{"compound": "MgScN", "space_group": "P4/nmm, #129", "method": "r2SCAN+rVV10", "net moment [μB/formula unit]": 0.00}
{"compound": "GdIr₄B₄", "space_group": "P4₂/n, #86", "method": "PBE+U", "remark": "other calculations of this phase find no net moment", "net moment [μB/formula unit]": 7.09}
{"compound": "Mn2Fe5In", "space_group": "I4/mmm", "method": "optB88-vdW", "remark": "another spin order may be lower", "net moment [μB/formula unit]": 11.02}
{"compound": "Zr2RuIn8", "space_group": "P4/mmm", "method": "r²SCAN", "net moment [μB/formula unit]": 0.00}